Simulation summary

1. AuMgNNi2 (space group P4/mmm, tetragonal): PBEsol second-order elastic constant C33 248.5 GPa, second-order elastic constant C44 45.96 GPa, free-carrier plasma energy averaged over all directions 3.760 eV, in-plane Drude plasma frequency 3.580 eV, ħω_p,c 4.095 eV, direction-averaged ρλ 11.53 10⁻¹⁶ Ω m²